{"formula": "Lu3TiN4", "sg": "Pm-3m", "xc": "PW91", "remark": "doubtful: it includes the strain energy of another functional's geometry", "energy of mixing from LuN and TiN in the Fm-3m structure [meV/atom]": 102.3}